Calculated properties

Within r2SCAN, Nb2V3W in R-3m, #166 is found to have a nearest neighbours (V–V) of 2.55 Å, a nearest neighbours (V–W) of 2.56 Å and a nearest neighbours (Nb–V) of 2.99 Å.
Within r2SCAN, NaTl3Cr2O8 in P-3m1, #164 is found to have a nearest neighbours (Cr–O) of 1.63 Å, a nearest neighbours (Na–O) of 2.44 Å and a nearest neighbours (Tl–O) of 2.56 Å.
YCuSn in Pnma, #62 was studied in r2SCAN, where its nearest neighbours (Cu–Sn) equals 2.63 Å and its nearest neighbours (Y–Cu) equals 3.04 Å.
Within r2SCAN+rVV10, RbLa2Cl8 in Cmmm is found to have a nearest neighbours (Cl–Cl) of 2.63 Å, a nearest neighbours (La–Cl) of 2.78 Å and a nearest neighbours (Rb–Cl) of 3.47 Å.
Within r2SCAN+U, Tl3CdNi2F9 in P-3m1, #164 is found to have a nearest neighbours (Ni–F) of 2.01 Å, a nearest neighbours (Cd–F) of 2.22 Å and a nearest neighbours (Tl–F) of 2.93 Å.
Within r2SCAN, La2Y3Au4 in P2_1/c, #14 is found to have a nearest neighbours (Y–Au) of 2.94 Å and a nearest neighbours (La–Au) of 3.19 Å.
Yb5Ni4Sn10 in P4/mbm was studied in r2SCAN, where its nearest neighbours (Ni–Sn) equals 2.51 Å and its nearest neighbours (Yb–Sn) equals 3.07 Å.
Within r2SCAN, RhGaSb in F-43m, #216 is found to have a nearest neighbours (Rh–Ga) of 2.65 Å and a nearest neighbours (Rh–Sb) of 2.65 Å.
KPaSe4 in Cmme, #67 was studied in r2SCAN+rVV10, where its nearest neighbours (Se–Se) equals 2.40 Å, its nearest neighbours (Pa–Se) equals 2.78 Å and its nearest neighbours (K–Se) equals 3.30 Å.
Within r2SCAN+rVV10, C20H23N3O6S2 in P1, #1 is found to have a nearest neighbours (H–O) of 0.97 Å, a nearest neighbours (C–H) of 1.08 Å, a nearest neighbours (O–N) of 1.23 Å, a nearest neighbours (C–N) of 1.34 Å, a nearest neighbours (C–C) of 1.37 Å and a nearest neighbours (O–S) of 1.46 Å.
Mn6FeCo5 in Immm, #71 was studied in r2SCAN, where its nearest neighbours (Mn–Co) equals 2.46 Å and its nearest neighbours (Mn–Fe) equals 2.52 Å.
Ca4GeBi in C2/c, #15 was studied in r2SCAN, where its nearest neighbours (Ca–Ge) equals 3.04 Å and its nearest neighbours (Ca–Bi) equals 3.30 Å.